First-principles data

crystal, space group, system, theory, remark, result
Cr₃Ir₅, Amm2, -, r²SCAN, -, bulk modulus K 261 GPa
NaTiIO₆, P3̄1c, -, r²SCAN, -, electron effective mass mn* (density of states) 1.6 m0; effective DOS Nc (T = 300 K) 5.2e+19 per cm³; energy offset of the second conduction band from the first 0.00 eV; effective mass of holes 6.1 m0; hole density-of-states effective mass 17 m0; effective valence band density of states (300 K) 1.8e+21 per cm³
a-Si₀.₄₃N₀.₂₉H₀.₂₈ (2.331 g/cc), -, -, r2SCAN+rVV10, a learned potential made the glass, harmonic cV at 100 K 0.238 kJ/(kg K); harmonic cV at 150 K 0.407 kJ/(kg K); harmonic cV at 200 K 0.561 kJ/(kg K); harmonic cV at 250 K 0.696 kJ/(kg K); harmonic cV at 300 K 0.810 kJ/(kg K); harmonic cV at 400 K 0.981 kJ/(kg K)
Si₂(CN₂)N₂, Aea2, titanium at an interstitial site (Tiᵢ), r2SCAN with HSE06 band edges, -, unpaired-spin count for q = +3 1; unpaired-spin count for q = +2 2; unpaired-spin count for q = +1 1; unpaired-spin count for q = 0 0.00; unpaired-spin count for q = -1 1; unpaired-spin count for q = -2 0.00
KAgC₂N₂, R3̄m, -3% uniaxial deformation along [11̄00], HSE06, -, computed minimum vertical band gap 4.692 eV
Cs₂AlHF₄, Pnma, -, r²SCAN, -, computed band gap 6.18 eV
benitoite-type BaSi₄O₉, -, "iron-on-silicon substitution (FeSi), 2c site (1/3, 2/3, 0)", r2SCAN with HSE06 band edges, -, unpaired-spin count for q = +1 3; unpaired-spin count for q = 0 2; unpaired-spin count for q = -1 5; unpaired-spin count for q = -2 4
ErNiSn, Pnma, -, linear response in r2SCAN, -, λ 0.394
Cs₂MoO₂S₂, P2₁/c, -, r2SCAN+rVV10, -, n(Cs 5p) per atom summed over filled states 6.0; VBM-referenced center of mass of the occupied Cs 5p partial DOS -6.88 eV; n(Mo 4d) per atom summed over filled states 4.1; VBM-referenced center of mass of the occupied Mo 4d partial DOS -3.58 eV; n(O 2p) per atom summed over filled states 4.7; VBM-referenced center of mass of the occupied O 2p partial DOS -2.82 eV
BaSrHgAs₂, Cmc2₁, -, HSE06, doubtful: it includes the strain energy of another functional's geometry, ΔEf -1.05 eV atom⁻¹
Be₄SnS₄, I4/m, -, r2SCAN+rVV10, -, mass density 3.30 g cm⁻³; signed distance to the hull of all other phases (positive above) 485 meV atom⁻¹; cohesive energy Ec 4.09 eV atom⁻¹; DOS(EF) 0.32 per eV per atom
Ba₅Sr₂Nb₃O₁₅, I4, -, r²SCAN, -, ⟨V_Bader⟩(Ba) 23.2 Å3; ⟨V_Bader⟩(Sr) 15.8 Å3; ⟨V_Bader⟩(Nb) 9.1 Å3; ⟨V_Bader⟩(O) 14.4 Å3
Cd₂PaNpO₈, Cmmm, -, r²SCAN, -, hole effective mass along the a axis 0.77 m0; hole effective mass along [001] 6.6 m0; hole mass along the b-axis 46 m0
WPt₉Al₂, P4/mmm, -, r²SCAN, -, atomic volume 15.0 Å³ per atom
SrLaCu4, Pmmm, -, r²SCAN, -, Vzz at the Sr nucleus -1.28 ×10²¹ V/m²; strontium electric field gradient (EFG) asymmetry parameter 0.20; Sr quadrupolar coupling magnitude 9.46 MHz; highest NQR transition frequency for Sr 1.57 MHz; Vzz at the La nucleus -4.50 ×10²¹ V/m²; lanthanum electric field gradient (EFG) asymmetry parameter 0.03
OsB₂ (110) covered by Al (111), -, -, r2SCAN+rVV10, this method failed its lab check, reversible work per unit area to separate the interface into two free surfaces 2.69 J/m2; work of adhesion (capped at twice the metal surface energy) 2.06 J/m2; contact angle θ 0 °
La₈PtP₃Te₄, R3̄m, -, r2SCAN+rVV10, -, average QTAIM charge of La 1.60 e; average QTAIM charge of Pt -1.98 e; average QTAIM charge of P -1.85 e; average QTAIM charge of Te -1.32 e
Li2EuMg2Ge2, R-3m, -, HSE06, -, computed band gap 0.00 eV
Li₂CdSiSe₄, I4̄, -0.8% uniaxial deformation along [100], r2SCAN50, -, computed band gap 5.92 eV
a-Te₅₄As₁₉Se₁₈Ge₉, -, -, r2SCAN+rVV10, a learned potential made the glass, ρ 5.248 g cm⁻³; Young's modulus 19.659 GPa; mean coordination number (MCN) 2.490; avg. bond length 2.629 angstrom; formation energy 0.042 eV atom⁻¹
Sc₄GeTe₄, P3̄m1, -, r2SCAN+D4, -, magnetic moment 0.00 μB per atom
LiUN₂, I4₁/amd, -, r²SCAN, -, magnitude of ms(U) with SOC 0.86 μ_B
Ni₃RuPt₁₂, P4/mmm, recoil-free γ-ray resonance absorption by ruthenium-99, r²SCAN, -, chemical isomer shift of Ru relative to ruthenium metal -0.44 mm/s; signed quadrupole coupling constant (QCC) of Ru 0.01 mm/s
CoNi3, R-3m, -, PBEsol, -, lowest zone-center optical phonon frequency (negative if imaginary) 111.7 cm⁻¹